Simulation summary

Formula & Space group & Method & Result \\
\hline
CaLu2Te4 & P2/c & r2SCAN+rVV10 & cell volume 453.0 Å³; number of atoms in the cell 14; volume per atom 32.36 Å³ \\
cesium hexafluorostannate & P-3m1 & DFT (LDA) & cell volume (Z = 1) 155.8 Å³; volume per atom 17.31 Å³ \\
YOF & P21/c & DFT (r2SCAN) & cell volume 170.1 Å³; number of formula units Z 4 \\
Ge6S3Se2Te & P2/m & DFT-PBEsol & cell volume 252.7 Å³; number of formula units Z 1 \\